crystal & space group & functional & orbital moments (spins along b, Ni) [μB] & orbital moments (spins along c, Ni) [μB] \\
\hline
Ti$_6$Fe$_5$Ni & Cmmm, orthorhombic & r²SCAN + spin-orbit coupling & 0.034 & 0.033 \\